When strontium osmium hydride (Sr2OsH6) (Fm-3m, no. 225) is calculated with r²SCAN + SOC, the valence-band ΔSO is 0.45 eV, the valence-band spin-splitting energy is 0.00 meV, the α (VB spin splitting) is 0.00 eV Å, the spin-splitting energy ΔE (CB) is 0.00 meV and the linear spin-splitting coefficient of the conduction band is 0.00 eV Å. We ran r²SCAN + SOC on silver scandium telluride (AgSc5Te8) (F-43m, no. 216) and found that its valence-band ΔSO is 0.65 eV, its valence-band spin-splitting energy is 0.00 meV and its spin-splitting energy ΔE (CB) is 0.00 meV. When Na2LiAsSe4 (I-4, no. 82) is calculated with r²SCAN + SOC, the valence-band ΔSO is 0.22 eV, the valence-band spin-splitting energy is 0.00 meV, the α (VB spin splitting) is 0.07 eV Å and the spin-splitting energy ΔE (CB) is 0.00 meV. We ran r²SCAN + SOC on TiAuIn (F-43m) and found that its valence-band ΔSO is 0.39 eV, its valence-band spin-splitting energy is 0.00 meV, its spin-splitting energy ΔE (CB) is 24 meV and its linear spin-splitting coefficient of the conduction band is 0.44 eV Å. We ran r²SCAN + SOC on K2BaGeSe4 (I-42m, no. 121) and found that its valence-band ΔSO is 0.18 eV, its valence-band spin-splitting energy is 0.00 meV, its α (VB spin splitting) is 0.10 eV Å and its spin-splitting energy ΔE (CB) is 0.00 meV. When lanthanum beryllium scandium sulfide (La3BeScS7) (P63, no. 173) is calculated with r²SCAN + SOC, the valence-band ΔSO is 0.12 eV, the valence-band spin-splitting energy is 21 meV and the spin-splitting energy ΔE (CB) is 0.00 meV.